monoclinic TiSe$_2$O$_6$ (space group P2$_1$/c); GGA-PBEsol; unit cell volume 253.1 Å³; number of formula units Z 2; volume per atom 14.06 Å³
cubic Ba$_2$HfFeO$_6$ (space group Fm$\bar{3}$m); CHGNet 0.3.0 (machine-learned potential); unit-cell volume (40 atoms) 563.3 Å³
Ca3Sn2Ge3 (space group Cmcm); r2SCAN+rVV10; unit cell volume (Z = 4) 811.2 Å³; volume per atom 25.35 Å³
orthorhombic NiPd$_3$Pt$_2$Si$_3$ (space group Amm2); GGA-PBE; unit-cell volume 254.0 Å³; number of atoms in the cell 18
YbO (space group Fm-3m); r²SCAN; unit-cell volume 108.6 Å³; number of atoms in the cell 8; volume per atom 13.57 Å³
TiNi4Al5 (space group P4/mmm); MEAM (force field) (remark: doubtful: it relaxed to a cell whose proportions differ from the given one's by over 8%); volume of the conventional unit cell (Z = 1) 129.5 Å³
monoclinic Sr$_2$PtZn (space group P2$_1$/m); GGA-PBEsol; cell volume (8 atoms) 220.3 Å³
tetragonal Sc$_3$Ni$_2$Cd (space group P4/mmm); GGA-PBEsol; volume of the conventional unit cell 103.0 Å³; number of formula units Z 1
monoclinic HfZrTi$_2$O$_8$ (space group P2); GGA-PBE; cell volume 156.4 Å³; number of formula units Z 1; volume per atom 13.04 Å³
orthorhombic Al$_5$N$_4$P (space group Imm2); GGA-PBEsol; cell volume V 238.6 Å³; number of formula units Z 2
tetragonal Cs$_2$AuH$_5$ (space group I4mm); MS2; unit cell volume 369.2 Å³; number of formula units Z 2; volume per atom 23.07 Å³
Hg2Tl2Te (space group R-3m); r2SCAN+rVV10; unit cell volume (hexagonal axes) 458.1 Å³; number of atoms in the cell 15
monoclinic InGa$_2$BAs$_3$P (space group Cm); r2SCAN+SOC; unit-cell volume 336.4 Å³; number of atoms in the cell 16; volume per atom 21.02 Å³
monoclinic Ca$_2$IrSi$_2$ (space group C2/m); r²SCAN; volume of the unit cell 409.4 Å³; number of formula units Z 4
Pb2SiGe2 (space group Cm); r²SCAN; cell volume V 575.7 Å³; number of atoms in the cell 20; volume per atom 28.78 Å³
η-AuSn$_4$ (space group Ccce); PBE+D3; cell volume (Z = 4) 502.8 Å³
monoclinic La$_2$Ti$_2$GeO$_9$ (space group C2/m); r²SCAN; conventional cell volume (56 atoms) 718.9 Å³; volume per atom 12.84 Å³
gray As (space group R-3m); GGA-PBE; unit cell volume (hexagonal axes, 6 atoms) 135.4 Å³
hexagonal NaZn$_4$Sb$_3$ (space group P6$_3$/mmc); r2SCAN+rVV10; volume of the conventional unit cell (16 atoms) 388.2 Å³
Cu2MgS2 (space group P-3m1); r²SCAN; cell volume V 77.25 Å³; number of formula units Z 1
ScAu2Al (space group Fm-3m); r²SCAN; unit cell volume (Z = 4) 281.0 Å³; volume per atom 17.56 Å³
orthorhombic Rb$_3$Ti$_3$O(PO$_4$)$_3$(P$_2$O$_7$) (space group Pca2$_1$); r²SCAN; unit cell volume (Z = 4) 1721 Å³
Sc2WC2Br (space group P63/mmc); r²SCAN; cell volume V (12 atoms) 170.0 Å³
hexagonal YAuPb (space group P6$_3$/mmc); r²SCAN; unit-cell volume 147.9 Å³; number of formula units Z 2; volume per atom 24.65 Å³